Calculations on an ultrathin sheet of CdI2-type hafnium diselenide (5 ML) with DFT (LDA) yield a cleaving energy of 0.27 J/m².

With DFT (LDA), we obtain for an ultrathin sheet of trigonal ZrSSe (space group P3m1, No. 156) (1 ML) a cleaving energy of 0.26 J/m².

Calculations on a sheet of ZrSn2S6 (space group C2/m) (2 layers) with DFT (LDA) yield a cleaving energy of 0.24 J/m².

With optB88-vdW, we obtain for an ultrathin sheet of monoclinic Sb4SeSTe4 (space group Pm, No. 6) (2 ML) a cleaving energy of 0.37 J/m².

With PBE+D3(BJ), we obtain for an ultrathin sheet of hexagonal MoSTe (space group P63mc, No. 186) (1 ML) a cleaving energy of 0.69 J/m².

With rev-vdW-DF2, we obtain for an ultrathin sheet of orthorhombic boron nitride (space group Fmm2, No. 42) (5 ML) a cleaving energy of 0.37 J/m².

Calculations on an ultrathin sheet of hexagonal tungsten disulphide (space group P63/mmc, No. 194) (1 ML) with MS2 (remark: doubtful: it includes the strain energy of another functional's geometry) yield a cleaving energy of -0.06 J/m².

Calculations on an ultrathin sheet of monoclinic TiSnSe4 (space group P2/m, No. 10) (2 ML) with rVV10 yield a cleaving energy of 0.42 J/m².

Calculations on an ultrathin sheet of rhombohedral bismuth(III) telluride (space group R-3m, No. 166) (1 ML) with PBE+D3(BJ) yield a cleaving energy of 0.46 J/m².

Calculations on an ultrathin sheet of monoclinic SnGeSe4 (space group C2/m, No. 12) (2 ML) with PET-OMAD-S+D3(BJ) (machine-learned potential) yield a cleaving energy of 0.65 J/m².

With PET-OMat-S+D3(BJ) (machine-learned potential), we obtain for an ultrathin sheet of rhombohedral ZnTiSb2 (space group R3m, No. 160) (2 ML) a cleaving energy of 0.63 J/m².

With PBE+D3(BJ), we obtain for an ultrathin sheet of hexagonal zirconium(IV) sulfide (space group P63/mmc, No. 194) (2 ML) a cleaving energy of 0.41 J/m².

With DFT (LDA), we obtain for an ultrathin sheet of rhombohedral GeBiSbTe4 (space group R3m, No. 160) (1 ML) a cleaving energy of 0.28 J/m².

With r2SCAN+D3(BJ), we obtain for an ultrathin sheet of orthorhombic MoSeTe (space group Pnma, No. 62) (1 ML) a cleaving energy of 0.41 J/m².

With PBE+D3(BJ), we obtain for an ultrathin sheet of monoclinic HfVSe4 (space group P2/m, No. 10) (2 ML) a cleaving energy of 0.54 J/m².

With r2SCAN+D3(BJ)-ATM, we obtain for an ultrathin sheet of hexagonal InGaTe2 (space group P63mc, No. 186) (1 ML) a cleaving energy of 0.20 J/m².

With r2SCAN+D3(BJ), we obtain for an ultrathin sheet of monoclinic Sn3GeS8 (space group P2/m, No. 10) (1 ML) a cleaving energy of 0.29 J/m².

With rev-vdW-DF2, we obtain for an ultrathin sheet of monoclinic Sn2Ge2Se3Te (space group Pm, No. 6) (2 ML) a cleaving energy of 0.50 J/m².

Calculations on an ultrathin sheet of rhombohedral SbGaSe2Te (space group R3m, No. 160) (1 ML) with PBE+D3(BJ) yield a cleaving energy of 0.47 J/m².

With r2SCAN+D3(BJ)-ATM, we obtain for an ultrathin sheet of monoclinic NbMoReS6 (space group Cm, No. 8) (1 ML) a cleaving energy of 0.31 J/m².

With DFT (LDA), we obtain for an ultrathin sheet of graphite (carbon) (space group P63/mmc, No. 194) (2 ML) (remark: doubtful) a cleaving energy of 0.17 J/m².

With DFT (LDA), we obtain for an ultrathin sheet of rhombohedral yttrium monochloride (space group R-3m, No. 166) (1 ML) a cleaving energy of 0.19 J/m².

Calculations on a sheet of WMoSe4 (space group C2/m) (2 layers) with PBE+D3(BJ) yield a cleaving energy of 0.59 J/m².

Calculations on an ultrathin sheet of monoclinic Bi3AsSe6 (space group Cm, No. 8) (2 ML) with PBE+D3(BJ) yield a cleaving energy of 0.40 J/m².

With PBE+D3(BJ), we obtain for an ultrathin sheet of orthorhombic MgAu2SiS4 (space group Pmn21, No. 31) (2 ML) a cleaving energy of 0.48 J/m².

Calculations on an ultrathin sheet of monoclinic HfZrS4 (space group C2/m, No. 12) (2 ML) with PBE+D3(BJ) yield a cleaving energy of 0.42 J/m².

Calculations on an ultrathin sheet of monoclinic Ga3Te2Se (space group Cm, No. 8) (2 ML) with PBE+D3(BJ) yield a cleaving energy of 0.34 J/m².

Calculations on an ultrathin sheet of rhombohedral TiSnTaS6 (space group R3, No. 146) (1 ML) with rev-vdW-DF2 yield a cleaving energy of 0.34 J/m².

Calculations on an ultrathin sheet of trigonal VSeTe (space group P-3m1, No. 164) (1 ML) with PBE+D3(BJ) yield a cleaving energy of 0.58 J/m².

Calculations on a sheet of Cd2In2O5 (space group P-3m1) (2 layers) with SevenNet-0+D3(BJ) (machine-learned potential) yield a cleaving energy of 0.39 J/m².

With PBEsol+D3, we obtain for an ultrathin sheet of rhombohedral BiSbTe3 (space group R3m, No. 160) (2 ML) (remark: doubtful: it includes the strain energy of another functional's geometry) a cleaving energy of 0.59 J/m².

Calculations on an ultrathin sheet of monoclinic In2SeS (space group Pm, No. 6) (2 ML) with PET-MAD-S 1.6+D3(BJ) (machine-learned potential) yield a cleaving energy of 0.29 J/m².